First-principles data

MACE-MPA-0 (machine-learned potential) run on monoclinic YGa4N5 (C2/m, no. 12) finished: cell volume = 221.3 Å³, number of formula units Z = 2
SevenNet-l3i5 (machine-learned potential) run on Mo3Co3Ru2 (Pmm2) finished: cell volume = 109.7 Å³, number of atoms in the cell = 8
DFT (LDA) run on trigonal Ge2As2Te5 (P-3m1, no. 164) finished: cell volume (Z = 1) = 231.8 Å³, volume per atom = 25.75 Å³
rev-vdW-DF2 run on monoclinic Ga6S2Se2Te5 (C2/m, no. 12) finished: cell volume = 777.9 Å³, number of formula units Z = 2
DFT-PBEsol run on PbFI (P4/nmm) finished: cell volume = 158.2 Å³, number of atoms in the cell = 6, volume per atom = 26.36 Å³
GFN1-xTB (tight binding) run on delta′-dititanium nitride finished: cell volume (12 atoms) = 146.8 Å³
DFT-r2SCAN run on LiTa2WAu2 (C2/m) finished: cell volume = 398.6 Å³, number of atoms in the cell = 24, volume per atom = 16.61 Å³
DFT-r2SCAN run on RhPtAl2 (I4/mmm) finished: cell volume (8 atoms) = 110.3 Å³
DFT-r2SCAN run on cubic CuHf (Pm-3m, no. 221) finished: cell volume (2 atoms) = 33.13 Å³
DFT-PBE run on Mg8Fe4B (Fd-3m) finished: cell volume (Z = 8) = 1801 Å³
DFT-PBEsol run on tetragonal HfPb2SiO8 (I-4m2, no. 119) finished: cell volume (Z = 2) = 309.4 Å³
DFT-r2SCAN run on tetragonal AgPbSeF (P4/nmm, no. 129) finished: cell volume (8 atoms) = 162.2 Å³
DFT-r2SCAN run on orthorhombic BaPd (Pnma, no. 62) finished: cell volume (Z = 4) = 244.5 Å³
DFT-r2SCAN run on hexagonal YPt2Sn (P6_3/mmc, no. 194) finished: cell volume (8 atoms) = 161.4 Å³, volume per atom = 20.17 Å³
DFT (LDA) run on LiAlS2 (R-3m) finished: cell volume (hexagonal axes) = 182.5 Å³, number of formula units Z = 3
DFT-r2SCAN run on trigonal Mg3Ni2Cu3Sb3 (P3m1, no. 156) finished: cell volume = 192.9 Å³, number of formula units Z = 1